Simulation summary

NaMgVCl6 [P-31c] / r2SCAN+U shifted to the HSE06 gap / refractive index for 589 nm light polarised normal to the c axis: 1.80 / real part of the refractive index for E ∥ c at 589 nm: 1.77
Tl2CsBrF2 [P2_1/m, No. 11] / r2SCAN+rVV10 shifted to the HSE06 gap / refractive index n for 589 nm light polarised at 10° to the c axis: 1.96 / real part of the refractive index for E ∥ b at 589 nm: 1.97 / RI at 589 nm (vibration direction 25° from a): 2.05
BaCaSn [P63mc] / r2SCAN shifted to the HSE06 gap / refractive index for 589 nm light polarised normal to the c axis: 3.38 / real part of the refractive index for E ∥ c at 589 nm: 4.35
Cu2BaF6 [P2_1/m, No. 11] / r2SCAN shifted to the HSE06 gap / refractive index n for 589 nm light polarised at 31° to the c axis: 1.47 / real part of the refractive index for E ∥ b at 589 nm: 1.51 / RI at 589 nm (vibration direction 31° from a): 1.53
CeBaNa2Cl8 [P2/m, No. 10] / r2SCAN+rVV10 shifted to the HSE06 gap / index of refraction for 589 nm light polarized perpendicular to the bc-plane: 2.16 / real part of the refractive index for E ∥ b at 589 nm: 2.28 / real part of the refractive index for E ∥ c at 589 nm: 2.34
(C8H14N2)Cl2 [P-1, No. 2] / r2SCAN+rVV10 shifted to the HSE06 gap / RI at 589 nm (vibration direction 35° from a): 1.61 / index of refraction at 21° to the b-axis for a wavelength of 589 nm: 1.83 / refractive index n for 589 nm light polarised at 30° to the c axis: 1.88
Tl6Cs11Cl29 [C2/m, No. 12] / r2SCAN+rVV10 shifted to the HSE06 gap / refractive index n for 589 nm light polarised at 24° to the c axis: 1.92 / real part of the refractive index for E ∥ b at 589 nm: 1.92 / RI at 589 nm (vibration direction 25° from a): 1.93
C24H32CdN4O14S2 [P-1, No. 2] / r2SCAN+rVV10 shifted to the HSE06 gap / refractive index n for 589 nm light polarised at 24° to the c axis: 1.55 / RI at 589 nm (vibration direction 29° from a): 1.81 / index of refraction at 47° to the b-axis for a wavelength of 589 nm: 1.94
Li4PdP2S8 [P-1] / r2SCAN shifted to the HSE06 gap / RI at 589 nm (vibration direction 29° from a): 2.16 / index of refraction at 35° to the b-axis for a wavelength of 589 nm: 2.24 / refractive index n for 589 nm light polarised at 46° to the c axis: 2.45
K2GeTe3O12 [R-3m, No. 166] / r2SCAN shifted to the HSE06 gap / refractive index for 589 nm light polarised normal to the c axis: 1.84 / real part of the refractive index for E ∥ c at 589 nm: 1.89
C10H18CdO9 [C2/c, No. 15] / r2SCAN+rVV10 shifted to the HSE06 gap / RI at 589 nm (vibration direction 23° from a): 1.58 / refractive index n for 589 nm light polarised at 30° to the c axis: 1.70 / real part of the refractive index for E ∥ b at 589 nm: 1.75
C36H30N4 [P-1, No. 2] / r2SCAN+rVV10 shifted to the HSE06 gap / index of refraction at 24° to the b-axis for a wavelength of 589 nm: 2.71 / RI at 589 nm (vibration direction 21° from a): 1.46 / refractive index at 589 nm nearly normal to the ab plane: 2.30
PdCs2H4 [P4_2/mnm, No. 136] / r2SCAN+rVV10 shifted to the HSE06 gap / refractive index for 589 nm light polarised normal to the c axis: 1.79 / real part of the refractive index for E ∥ c at 589 nm: 1.81
Co2TaScSb2 [Pmn2_1, No. 31] / r2SCAN shifted to the HSE06 gap / refractive index along the a axis at 589 nm: 5.54 / real part of the refractive index for E ∥ b at 589 nm: 5.73 / real part of the refractive index for E ∥ c at 589 nm: 5.45
V3OF11 [P2_1, No. 4] / r2SCAN+U+rVV10 shifted to the HSE06 gap / real part of the refractive index for E ∥ b at 589 nm: 1.71 / RI at 589 nm (vibration direction 4° from a): 1.73 / refractive index at 589 nm nearly normal to the ab plane: 1.87
RhSrRbF6 [Imma, No. 74] / r2SCAN shifted to the HSE06 gap / refractive index along the a axis at 589 nm: 1.60 / real part of the refractive index for E ∥ b at 589 nm: 1.55 / real part of the refractive index for E ∥ c at 589 nm: 1.56
C14H10Br2Cu2N4 [C2/c] / r2SCAN+rVV10 shifted to the HSE06 gap / refractive index n for 589 nm light polarised at 10° to the c axis: 1.54 / refractive index at 589 nm nearly normal to the bc plane: 1.75 / real part of the refractive index for E ∥ b at 589 nm: 2.28
RaBi2O4 [C2/m] / r2SCAN+rVV10 shifted to the HSE06 gap / RI at 589 nm (vibration direction 28° from a): 2.19 / refractive index n for 589 nm light polarised at 29° to the c axis: 2.21 / real part of the refractive index for E ∥ b at 589 nm: 2.31
C2H20CuLi2N6O22P6 [P-1, No. 2] / r2SCAN+rVV10 shifted to the HSE06 gap / RI at 589 nm (vibration direction 28° from a): 1.47 / refractive index n for 589 nm light polarised at 15° to the c axis: 1.54 / index of refraction at 25° to the b-axis for a wavelength of 589 nm: 1.55
Ge3AsP2 [C2/m, No. 12] / r2SCAN+rVV10 shifted to the HSE06 gap / refractive index at 589 nm nearly normal to the bc plane: 3.76 / real part of the refractive index for E ∥ b at 589 nm: 3.93 / refractive index n for 589 nm light polarised at 3° to the c axis: 4.14
Cd2KCsP2 [P-3m1, No. 164] / r2SCAN+rVV10 shifted to the HSE06 gap / refractive index for 589 nm light polarised normal to the c axis: 3.26 / real part of the refractive index for E ∥ c at 589 nm: 2.50
NpNa2GeO6 [P4_2/m, No. 84] / r2SCAN shifted to the HSE06 gap / refractive index for 589 nm light polarised normal to the c axis: 1.83 / real part of the refractive index for E ∥ c at 589 nm: 1.77
FeC6N6H4 [P2_1/c, No. 14] / r2SCAN+rVV10 shifted to the HSE06 gap / real part of the refractive index for E ∥ b at 589 nm: 1.72 / index of refraction for 589 nm light polarized perpendicular to the bc-plane: 1.74 / real part of the refractive index for E ∥ c at 589 nm: 1.77
Dy4B4O11F2 [C2/c] / r2SCAN shifted to the HSE06 gap / index of refraction for 589 nm light polarized perpendicular to the bc-plane: 1.82 / real part of the refractive index for E ∥ b at 589 nm: 1.83 / real part of the refractive index for E ∥ c at 589 nm: 1.85
Ra2AsI [R-3m, No. 166] / r2SCAN+rVV10 shifted to the HSE06 gap / refractive index for 589 nm light polarised normal to the c axis: 2.74 / real part of the refractive index for E ∥ c at 589 nm: 2.66
CrPtLaO6 [P-31c, No. 163] / r2SCAN shifted to the HSE06 gap / refractive index for 589 nm light polarised normal to the c axis: 1.63 / real part of the refractive index for E ∥ c at 589 nm: 2.23
GeSe [R-3m, No. 166] / r2SCAN+rVV10 shifted to the HSE06 gap / refractive index for 589 nm light polarised normal to the c axis: 4.17 / real part of the refractive index for E ∥ c at 589 nm: 4.43; vs measured: GeSe (Pnma): refractive index = 4.25 (at 589 nm)
CdBiNaO4 [Imma, No. 74] / r2SCAN shifted to the HSE06 gap / refractive index along the a axis at 589 nm: 2.11 / real part of the refractive index for E ∥ b at 589 nm: 1.99 / real part of the refractive index for E ∥ c at 589 nm: 2.13
WNiCa2O6 [C2/m, No. 12] / r2SCAN+U shifted to the HSE06 gap / real part of the refractive index for E ∥ b at 589 nm: 2.19 / refractive index n for 589 nm light polarised at 25° to the c axis: 2.21 / RI at 589 nm (vibration direction 61° from a): 2.22
AuPSe [Pca2_1, No. 29] / r2SCAN+rVV10 shifted to the HSE06 gap / refractive index along the a axis at 589 nm: 3.44 / real part of the refractive index for E ∥ b at 589 nm: 5.73 / real part of the refractive index for E ∥ c at 589 nm: 6.09
ZrCrAgS4 [Imma, No. 74] / r2SCAN shifted to the HSE06 gap / refractive index along the a axis at 589 nm: 3.50 / real part of the refractive index for E ∥ b at 589 nm: 3.64 / real part of the refractive index for E ∥ c at 589 nm: 3.49
KSeO3F [P-3m1, No. 164] / r2SCAN shifted to the HSE06 gap / refractive index for 589 nm light polarised normal to the c axis: 1.51 / real part of the refractive index for E ∥ c at 589 nm: 1.43